DFT results

According to r2SCAN+U, Ta$_{2}$CrO$_{5}$N [Cm] has a Cr 3d PDOS per atom integrated over occupied states of 4.1, an occupied Cr 3d band centre relative to the VBM of -2.29 eV, a Ta 5d PDOS per atom integrated over occupied states of 2.3, an occupied Ta 5d band centre relative to the VBM of -4.47 eV, an O 2p PDOS per atom integrated over occupied states of 4.9 and an occupied O 2p band centre relative to the VBM of -3.69 eV.

At the r2SCAN+rVV10 level, Sn$_{2}$InBiBr$_{8}$ [P$\bar{1}$] shows a Sn 5s PDOS per atom integrated over occupied states of 1.9, an occupied Sn 5s band centre relative to the VBM of -5.42 eV, a Sn 5p PDOS per atom integrated over occupied states of 1.5, a Br 4p PDOS per atom integrated over occupied states of 5.4 and an occupied Br 4p band centre relative to the VBM of -2.60 eV.

At the r2SCAN+U level, V$_{4}$MgO$_{8}$ [C2] shows a V 3d PDOS per atom integrated over occupied states of 3.0, an occupied V 3d band centre relative to the VBM of -3.29 eV, an O 2p PDOS per atom integrated over occupied states of 5.0 and an occupied O 2p band centre relative to the VBM of -4.48 eV.

According to DFT-r2SCAN, ScSe [P6$_{3}$/mmc] has a Sc 3d PDOS per atom integrated over occupied states of 2.0, a scandium 3d band centre (filled states only, Fermi level at zero) of -3.20 eV, a Se 4p PDOS per atom integrated over occupied states of 4.7 and a selenium 4p band centre (filled states only, Fermi level at zero) of -5.23 eV.

According to r2SCAN+rVV10, C$_{11}$H$_{9}$FN$_{2}$O$_{2}$ [P$\bar{1}$] has a C 2p PDOS per atom integrated over occupied states of 2.6, an occupied C 2p band centre relative to the VBM of -4.82 eV, a H 1s PDOS per atom integrated over occupied states of 0.6, an occupied H 1s band centre relative to the VBM of -5.61 eV, an O 2p PDOS per atom integrated over occupied states of 4.6 and an occupied O 2p band centre relative to the VBM of -3.22 eV.

According to DFT-r2SCAN, Ge7Si9 [P1] has a Ge 4s PDOS per atom integrated over occupied states of 1.3, an occupied Ge 4s band centre relative to the VBM of -9.33 eV, a Ge 4p PDOS per atom integrated over occupied states of 2.8, an occupied Ge 4p band centre relative to the VBM of -3.66 eV, a Si 3p PDOS per atom integrated over occupied states of 2.7 and an occupied Si 3p band centre relative to the VBM of -3.86 eV.

According to r2SCAN+rVV10, BiSr$_{2}$BaN [P4/mmm] has a Ba 5p PDOS per atom integrated over occupied states of 5.9, a barium 5p band centre (filled states only, Fermi level at zero) of -13.49 eV, a Bi 6s PDOS per atom integrated over occupied states of 1.8, a bismuth 6s band centre (filled states only, Fermi level at zero) of -10.45 eV, a Bi 6p PDOS per atom integrated over occupied states of 4.8 and a bismuth 6p band centre (filled states only, Fermi level at zero) of -1.98 eV.

According to DFT-r2SCAN, SnTlPt$_{2}$ [Pmmn] has a Pt 5d PDOS per atom integrated over occupied states of 9.0, a platinum 5d band centre (filled states only, Fermi level at zero) of -3.37 eV, a Tl 6s PDOS per atom integrated over occupied states of 1.5, a thallium 6s band centre (filled states only, Fermi level at zero) of -6.44 eV, a Tl 6p PDOS per atom integrated over occupied states of 1.8 and a thallium 6p band centre (filled states only, Fermi level at zero) of -3.51 eV.